Computed values

formula & space group & functional & remark & result \\
\hline
monoclinic WAsS₅ & C2/c & MACE-MPA-0 (machine-learned potential) & - & volume of the unit cell 634.0 Å³; number of formula units Z 4 \\
tetragonal IrRuYbSi₂ & I4̄m2 & r2SCAN & - & unit cell volume (10 atoms) 164.2 Å³ \\
tetragonal RuFe₂Si & P4mm & r2SCAN & - & volume of the conventional unit cell 47.80 Å³; number of atoms in the cell 4; volume per atom 11.95 Å³ \\
monoclinic InCrCu₂O₄ & C2/m & r2SCAN & not the ground state & volume of the unit cell 196.2 Å³; number of formula units Z 2; volume per atom 12.26 Å³ \\